{"compound": "La₂MgNi₄Sn₃", "space_group": "P4̄m2", "method": "r2SCAN", "energy of formation [eV per atom]": -0.50}
{"compound": "Sr₃Rh₈B₆", "space_group": "Fmmm", "method": "r2SCAN", "bulk modulus [GPa]": 174}
{"compound": "C3H5N3O4", "space_group": "Cc", "system": "at 3 GPa", "method": "mBJ", "calculated smallest direct gap [eV]": 4.356}
{"compound": "AgHg2AlTe4", "space_group": "I-42m", "system": "start: r²SCAN", "method": "G₀W₀@r²SCAN", "least direct gap by G0W0 from r2SCAN [eV]": 0.99, "excess of the least direct gap over the band gap by G0W0 from r2SCAN [eV]": 0.00}